First-principles data

NaCrPo2 (P-3m1) | r²SCAN+rVV10 | sizes of spin moments (with spin-orbit coupling, Cr): 3.50 μB | sizes of spin moments (with spin-orbit coupling, Po): 0.15 μB | net spin moment (with spin-orbit coupling): 3.22 μB per formula unit
strontium iron chromium oxide SrFeCr2O8 (P-3m1), +1% uniaxial deformation along [11-20] | PBEsol+DMFT | computed band gap: 0.00 eV
CdScAsS (R3m) | r²SCAN | volume: 26.9 Å³/atom
C16H15ClN4O2 (P-1) | r²SCAN+rVV10 | hole mass (at 4° from [11−1]): 3.2 m_e | hole mass (at 25° from [1−11]): 40 m_e
monoclinic Li2V2(PO4)3 | r²SCAN+U | electrons per atom (filled shells, V 3d): 3.0 | band centre from the valence band top (filled shells, V 3d): -3.34 eV | electrons per atom (filled shells, P 3p): 1.0 | band centre from the valence band top (filled shells, P 3p): -6.75 eV | electrons per atom (filled shells, O 2p): 5.0 | band centre from the valence band top (filled shells, O 2p): -4.51 eV
barium strontium tungsten oxide Ba2SrWO6 (C2/m), electron carriers | r²SCAN + SOC | Seebeck coefficient at 600 K (doping 1e+18 per cm³): -664 μV/K | Seebeck coefficient at 600 K (doping 1e+19 per cm³): -466 μV/K | Seebeck coefficient at 600 K (doping 1e+20 per cm³): -277 μV/K | Seebeck coefficient at 600 K (doping 1e+21 per cm³): -117 μV/K
RbGePo3 (P-1) | r²SCAN+rVV10 | field gradient Vzz (Rb): 1.82 ×10²¹ V/m² | field gradient's asymmetry (Rb): 0.78 | quadrupole coupling size (Rb): 5.89 MHz | highest NQR line (Rb): 3.23 MHz | field gradient Vzz (Ge): -5.00 ×10²¹ V/m² | field gradient's asymmetry (Ge): 0.79
β-Ga2O3 (C2/m), N on O's site next to Ti on Ga's site | HSE (remark: N_O–Ti_Ga(+4) may not be converged) | binding energy (positive if they attract) (N_O(+3) + Ti_Ga(+1) → N_O–Ti_Ga(+4)): -1.40 eV
Ca2Mo3O8 (P-1), (001) surface | r²SCAN+U+rVV10 | surface energy: 1.11 J/m2
CsRbCa2Sb2 (P4mm) | HSE | computed least direct gap: 2.34 eV | computed band gap with spin-orbit coupling: 2.15 eV | computed least direct gap with spin-orbit coupling: 2.24 eV
potassium gadolinium copper selenide KGd2CuSe4 (Cmcm) | r²SCAN+rVV10 | elastic constant (C44): 19.8 GPa | elastic constant (C55): 27.1 GPa | elastic constant (C66): 40.5 GPa
silver mercury indium sulfide AgHg2InS4 (I-42m) | SCAN0 | computed band gap: 1.61 eV
spinel Y2ZnSe4, holes in the valence band | HSE06 + SOC | Seebeck coefficient at 300 K (doping 1e+18 per cm³): 494 μV/K | Seebeck coefficient at 300 K (doping 1e+19 per cm³): 298 μV/K | Seebeck coefficient at 300 K (doping 1e+20 per cm³): 124 μV/K | Seebeck coefficient at 300 K (doping 1e+21 per cm³): 34 μV/K
Cs3GeTe3 (C2/c) | r²SCAN+rVV10 | shear modulus: 8.5 GPa | Young's modulus: 21.0 GPa | Poisson ratio: 0.24 | density: 4.65 g/cm³ | hydrostatic bulk modulus: 13.0 GPa | universal anisotropy index: 0.41
Mg3Y2Lu2Co2 intermetallic (C2/m), ordering with C2/m symmetry, 42% of pairs unlike | HISS | computed band gap: 0.00 eV
strontium vanadium fluoride SrV2F6 (P-31m) | r²SCAN+U | mean on site force constant (Sr): 125 N/m | mean on site force constant (V): 256 N/m | mean on site force constant (F): 104 N/m
Cu3(PF6)F6 (Im-3m) | r²SCAN | mean Bader basin volume (Cu): 8.1 Å³ | mean Bader basin volume (P): 2.1 Å³ | mean Bader basin volume (F): 14.2 Å³
Ag2Cu3Zn intermetallic (P4/mmm) | r²SCAN | energy of formation: 0.05 eV/atom
zirconium nickel gold silicide ZrNiAuSi2 (I-4m2) | TM | volume: 15.0 Å³/atom
silver vanadium trioxide (R-3) | r²SCAN | highest phonon frequency: 809 cm-1 | highest longitudinal phonon frequency at gamma: 809 cm-1 | mean phonon frequency: 340 cm-1 | Debye temperature of the mean phonon frequency: 653 K | widest phonon gap: 25 cm-1 | zero point energy: 63.3 meV/atom
ZnNi3(P2O7)2 (P21/c) | r²SCAN+U | mean Bader basin volume (Zn): 10.4 Å³ | mean Bader basin volume (Ni): 8.9 Å³ | mean Bader basin volume (P): 2.8 Å³ | mean Bader basin volume (O): 12.9 Å³
Sr2YCu2AlO7 (Ima2), T = 300 K | r²SCAN | median free path (heat carriers): 7.9 nm | median speed (heat carriers): 2.7 km/s | median lifetime (heat carriers): 3.6 ps
MoSTe/Mo0.75W0.25Se2 vdW heterojunction | HSE06 with r²SCAN's spin-orbit shift | computed lower sheet's gap: 1.78 eV | computed upper sheet's gap: 1.49 eV
gadolinium aluminium borate (C2) | r²SCAN | electrons per atom (filled shells, B 2p): 1.0 | band centre from the valence band top (filled shells, B 2p): -4.73 eV | electrons per atom (filled shells, O 2p): 5.0 | band centre from the valence band top (filled shells, O 2p): -2.99 eV